Simulation summary

r²SCAN gives Nb₃Ti (Fm-3m) a total spin moment of 1.31 μB/formula unit. r²SCAN+rVV10 gives SnAc₂Te₄Se₃ (Ama2) a total spin moment of 0.00 μB/formula unit. r²SCAN predicts that GaPtLi₄O₆ (C2) has a total spin moment of 1.00 μB/formula unit. r²SCAN predicts that FeRb₃F₆ (Fm-3m) (remark: other calculations of this phase find no net moment) has a total spin moment of 5.0 μB/formula unit.